Computed values

Q: What does r²SCAN give for LaIrCuGe2 (space group I-4m2)?
A: The states at Fermi level with spin-orbit coupling is 0.49 per eV per atom.

Q: What does r²SCAN give for orthorhombic Mn13Fe3 (space group Amm2, no. 38)?
A: The computed band gap is 0.00 eV.

Task: estimate the PBEsol result for tetragonal YZr2Al4 (space group I4/mmm, no. 139).
Answer: density of states within about 0.2 eV of the Fermi level 1.004 states/eV per atom

Q: What does r²SCAN give for the D03 Fe3Si (110) surface (terminated by Fe3Si over Fe3Si)?
A: The moment within spheres of topmost atoms (Fe) is 2.77 μB.